Simulation summary

In experiments on Zr5Pb3 (P63/mcm), a = 8.529, c = 5.864 Å (D8_8). We ran vdW-DF2 on hexagonal Zr₅Pb₃ (P6₃/mcm, #193) and found that its lattice constant a is 8.862 Å and its c-axis length is 6.010 Å. When monoclinic VOF₂ (Cc, #9) is calculated with r2SCAN+U, the d_NN(V–O) is 1.61 Å and the d_NN(V–F) is 1.94 Å. We ran r2SCAN on cubic Zr₆Ru₇Ga₁₆ (Fm3̄m, #225) and found that its mean net atomic charge of Zr from Bader analysis is 1.46 e, its mean net atomic charge of Ru from Bader analysis is -1.09 e and its mean net atomic charge of Ga from Bader analysis is -0.07 e. When monoclinic BaSr₃Bi₂In₂S₁₀ (Cm, #8) is calculated with PBEsol, the average volume per atom is 24.9 Å^3/atom. We ran r2SCAN+rVV10 on a film of cubic LaS(100) on tetragonal CuGaTe₂(110) and found that its smallest cross-interface atomic separation is 3.18 Å and its interface dipole Δ is -2.27 eV. When Ba2Ag6In (P-3m1) is calculated with r2SCAN, the indium 5p occupation number per atom is 2.9 and the centroid of the occupied In 5p PDOS (E_F = 0) is -1.84 eV. We ran HSE06 on orthorhombic TaWIr₃Co₃ (Amm2, #38) and found that its D(E) averaged from about 0.2 eV below to about 0.2 eV above E_F is 0.169 states/eV per atom, its spin polarization P close to the Fermi level is 17.52 % and its largest local spin magnetic moment μ_spin is 1.807 μB. We ran r2SCAN on orthorhombic Au₄In₃Sn (Pmm2, #25) and found that its gold 5d occupation number per atom is 9.6, its centroid of the occupied Au 5d PDOS (E_F = 0) is -5.01 eV, its indium 5s occupation number per atom is 1.4, its centroid of the occupied In 5s PDOS (E_F = 0) is -5.24 eV, its indium 5p occupation number per atom is 2.0 and its centroid of the occupied In 5p PDOS (E_F = 0) is -3.95 eV. When Rb2Hg7 (P-3m1) is calculated with r2SCAN, the interband contribution to ε_2 at 3 eV is 15 and the interband contribution to ε_2 at 5 eV is 2.4. When Ta2Te9 (P-1) is calculated with r2SCAN+rVV10, the average volume per atom is 32.8 Å^3/atom. When the (101̄0) trigonal Rb₂NaIrBr₆ surface (P3̄m1, #164) (19.1 Å film) is calculated with vdW-DF-cx, the valence band maximum below the vacuum level is 4.86 eV. We ran r2SCAN+rVV10 on a film of cubic YbIn(110) on cubic Cu(110) and found that its ideal work of separation is 2.83 J/m^2, its smallest cross-interface atomic separation is 2.70 Å and its contact potential is -1.21 eV. When tetragonal Sr₅Tl₃ (I4/mcm, #140) is calculated with r2SCAN, the average volume per atom is 39.3 Å^3/atom. We ran r2SCAN+U on cubic AgFe₅O₈ (P4₃32, #212) and found that its modulus of rigidity (G) is 64 GPa and its Young's modulus (Y) is 173 GPa. When triclinic CaAsO₃ (P1, #1) is calculated with r2SCAN shifted to the HSE06 gap, the principal refractive index at 589 nm (axis inclined 41° to c) is 1.80, the index of refraction at 53° to the a-axis for a wavelength of 589 nm is 1.88 and the refractive index at 589 nm in a direction 44° from the b axis is 1.95. When rhombohedral PdSnF₆ (R3̄m, #166) is calculated with HSE06 (remark: doubtful: it includes the strain energy of another functional's geometry), the formation energy is -1.66 eV per atom. When tetragonal K₂RhBr₂Cl₄ (I4/mmm, #139) is calculated with r2SCAN+rVV10, the calculated band gap is 0.00 eV. We ran r2SCAN on tetragonal YZrBi (P4/nmm, #129) and found that its molecular-field ordering temperature is 77 K and its magnon band width is 265 meV. Measurements on unstrained CaF2 (fluorite, Fm-3m) find a band gap of 12.0 eV. When fluorite CaF₂ (-0.75% uniaxial strain along [111]) is calculated with evGW0@r2SCAN, the calculated band gap is 11.27 eV. We ran HSE06 + SOC on Mo2SeS3 (P3m1) and found that its intrinsic Seebeck coefficient along the a axis at 600 K is -303 uV/K and its intrinsic Seebeck coefficient along the a axis at 900 K is -188 uV/K. We ran r2SCAN+D3(BJ) on monoclinic Mg₂SO₄ (P2/c, #13) and found that its calculated band gap is 0.99 eV. We ran r2SCAN on hexagonal Y₃Sc₃CuSi₂ (P6̄2m, #189) (remark: doubtful) and found that its room-temperature resistivity is 287.2 micro-ohm cm. When trigonal Pd₂In₃ (P3̄m1, #164) is calculated with r2SCAN, from the optical spectrum, the intraband plasma frequency is 5.81 eV. When orthorhombic CoPd₅ (Cmmm, #65) is calculated with PBEsol, the net magnetization is 0.62 Bohr magnetons per atom.